First-principles data

MoNb6Ti [#65] by DFT (r2SCAN) → maximum ρλ over the transport axes 9.95 ×10⁻¹⁶ Ω m²